According to optB86b-vdW, diamond-cubic germanium has a unit-cell volume of 191.6 Å³ and a number of atoms in the cell of 8. According to DFT (LDA), CaTaO3 in I4/mcm has a unit cell volume (Z = 4) of 237.9 Å³ and a volume per atom of 11.90 Å³. According to DFT-PBEsol, In2GaAl3P6 in P31m has a cell volume V (Z = 1) of 262.9 Å³. At the DFT (r2SCAN) level, In8Bi2AsP3 in Pm shows a volume of the conventional unit cell of 352.3 Å³ and a number of formula units Z of 1. At the DFT (r2SCAN) level, Tb2FeC4 in Ibam shows a unit cell volume (28 atoms) of 363.7 Å³. According to r2SCAN+rVV10, cesium hexachlorotantalate (CsTaCl6) in R-3 has a volume of the conventional unit cell (hexagonal axes) of 677.3 Å³, a number of atoms in the cell of 24 and a volume per atom of 28.22 Å³. At the OFR2 level, Ta3Fe in Pm-3n shows a cell volume V (8 atoms) of 127.3 Å³. At the PW91 level, Ag3Pt in Pm-3m shows a unit cell volume (4 atoms) of 68.46 Å³. At the hybrid DFT (HSE06) level, Au8Zn2Cd in C2/m shows a unit cell volume (22 atoms) of 379.1 Å³. According to DFT-PBE, orthorhombic nickel germanide in Pnma has a unit cell volume of 109.9 Å³ and a number of formula units Z of 4. At the DFT (r2SCAN) level, CaEu3N2 in R3m shows a volume of the unit cell (hexagonal axes, Z = 3) of 438.7 Å³ and a volume per atom of 24.37 Å³. At the DFT (r2SCAN) level, Sr2FeTaO6 in P4/mmm shows a unit-cell volume (10 atoms) of 127.1 Å³. At the r2SCAN+rVV10 level, Cs6CrAs4 in P63mc shows a volume of the conventional unit cell of 876.7 Å³ and a number of atoms in the cell of 22. According to DFT (r2SCAN), Pt5SbP in P4/mmm has a volume of the unit cell of 113.2 Å³ and a number of atoms in the cell of 7. At the HSE12 level, Ag4Cu in I4/mmm shows a unit-cell volume of 166.2 Å³, a number of formula units Z of 2 and a volume per atom of 16.62 Å³. At the DFT-PBEsol level, TiRuTaVO8 in Imm2 shows a conventional cell volume of 253.3 Å³, a number of formula units Z of 2 and a volume per atom of 10.56 Å³. According to r2SCAN+rVV10, Y6GaAs2 in P-62m has a unit cell volume of 228.0 Å³ and a number of atoms in the cell of 9. At the PET-OMat-S (machine-learned potential) level, Ta3Ag2Au in C2/m shows a volume of the conventional unit cell of 211.0 Å³, a number of formula units Z of 2 and a volume per atom of 17.58 Å³. According to r2SCAN+rVV10, Li4PdCrO6 in C2 has a unit cell volume (Z = 2) of 206.2 Å³ and a volume per atom of 8.590 Å³. According to AM05, In4Al2P3Sb3 in P3m1 has a unit cell volume of 339.3 Å³ and a number of formula units Z of 1. According to DFT-PBEsol, La3ScN in Pm-3m has a volume of the conventional unit cell (Z = 1) of 131.7 Å³. At the SevenNet-0 (machine-learned potential) level, Ag3POSe3 in Cm shows a unit-cell volume of 381.9 Å³ and a number of atoms in the cell of 16. At the HSE06+D3 level, C28H2O2N28S12 in P-1 shows a unit cell volume of 972.0 Å³ and a number of formula units Z of 1. At the MACE-MPA-0 (machine-learned potential) level, MgCd4S4Te in R3m shows a volume of the conventional unit cell (hexagonal axes) of 826.5 Å³ and a number of atoms in the cell of 30.